DFT results

Ca2Mo3O8 in P63mc, at 300 K by r²SCAN+U => median MFP of heat-carrying phonons 48 nm, median v_g (heat carriers) 2.7 km/s, median lifetime of heat-carrying phonons 15 ps
VSbO4 in P2_1/c, No. 14, temperature: 300 K by DFT (r2SCAN) => median MFP of heat-carrying phonons 79 nm, median v_g (heat carriers) 4.1 km/s, median lifetime of heat-carrying phonons 17 ps